DFT results

Calculations on CaBi2ZrO6 (R3) (at 8 GPa) with r2SCAN meta-GGA yield a photon energy at which the absorption coefficient reaches 10 μm⁻¹ of 3.625 eV, a reflectance at 589 nm of 18.05 %, a 589 nm refractive index of 2.478, an extinction coefficient k at 589 nm of 0.000, a 193 nm refractive index of 2.442 and an extinction coefficient k at 193 nm of 1.599.

Calculations on tetragonal VCo9Al2 (P4/mmm) with r2SCAN meta-GGA yield a ⟨V_Bader⟩(V) of 9.2 Å³, a ⟨V_Bader⟩(Co) of 12.9 Å³ and a ⟨V_Bader⟩(Al) of 5.5 Å³.

With r2SCAN meta-GGA, we obtain for orthorhombic PdInGa2 (Cmcm) a ρ × λ (worst axis) of 16.7 ×10⁻¹⁶ Ω m².

With r2SCAN meta-GGA, we obtain for CrPdP (P-62m) an unscreened Drude plasma frequency ħω_p of 2.49 eV, a smallest eigenvalue of the unscreened plasma frequency tensor of 2.22 eV, a ħω of the lowest plasmon of 18.69 eV, an α_s (opaque sample) of 50 %, a visible transmittance T_vis at a film thickness of 10 nm of 24 % and a spectral width of the hyperbolic regime of 0.00 eV.

With r²SCAN+rVV10 shifted to the HSE06 gap, we obtain for orthorhombic SrSn2S4 (Pnma) a calculated onset–gap separation (E_onset − E_gap) of 0.25 eV, an E_onset (direct absorption, α = 10/μm) of 2.56 eV, a direct absorption coefficient at 589 nm of 0.00 per μm and an ideal solar cell efficiency η (thickness L = 0.5 μm, direct absorption) of 14.6 %.

Calculations on zinc-blende MgSe (F-43m) with r²SCAN+rVV10 yield a crystal density of 3.29 g/cm^3 and a cohesive energy (E_coh) of 3.71 eV atom⁻¹. Experimentally, MgSe (phase not stated) has a cohesive energy of 662 kJ/mol (heats of formation). Experimentally, MgSe (rock salt, Fm-3m) has a density of 4.21 g/cm³.

With r²SCAN+rVV10, we obtain for orthorhombic Ba2SeS (Pmmn) a conduction-band effective mass along b of 0.41 m₀, an a-axis electron effective mass of 0.44 m₀ and a m_e* along c of 0.45 m₀.

With r2SCAN meta-GGA, we obtain for a (101) slab of tetragonal TaNb4C4 (I4/m) (outermost layer Nb, subsurface C and Nb) a γ_surf of 2.8 J/m^2.

With r²SCAN with HSE06 band edges, we obtain for Cr at the Sn position in tetragonal Be2SnSiAs4 (I-4) (at the defect's most favorable μ limit) a formation energy ΔE_f with the Fermi level at the center of the bandgap of 1.26 eV.

With rev-vdW-DF2, we obtain for SnSiSSe3 (P21/m) an atomic volume of 23 Å^3/atom.

With HSE06 + SOC, we obtain for valence-band holes in monoclinic Ca2Ag3AsO6 (C2/m) a (S²σ/τ)_max at T = 300 K of 13 ×10¹⁰ W/(m K² s), a (S²σ/τ)_max at T = 600 K of 36 ×10¹⁰ W/(m K² s) and a (S²σ/τ)_max at T = 900 K of 54 ×10¹⁰ W/(m K² s).

Calculations on AgMg2InTe4 (I-42m) with strained cells' stresses (r²SCAN+rVV10) yield a longitudinal elastic constant supplied to AMSET of 58 GPa.

Calculations on triclinic NaErP2S6 (P-1) with r2SCAN meta-GGA yield a shear modulus of elasticity of 17 GPa and a Young's modulus of 43 GPa.

Calculations on orthorhombic LiWSbO6 (Pbcn) with r2SCAN meta-GGA yield an average electron effective mass of 0.75 m₀.

Calculations on monoclinic LaV3O9 (P21/m) with r2SCAN meta-GGA yield a highest polar longitudinal optical phonon frequency of 1033 cm⁻¹.

Calculations on rhombohedral SrZrO3 (R-3) with r2SCAN meta-GGA yield a length of lattice vector a of 5.689 Å, a c of 16.04 Å, a crystal density of 5.028 g/cm^3, a mean nearest-neighbor separation of 2.139 Å and a mean Sr–neighbor distance (6 nearest neighbors) of 2.533 Å. As measured, SrZrO3 (Pnma) has a density of 5.45 g/cm³.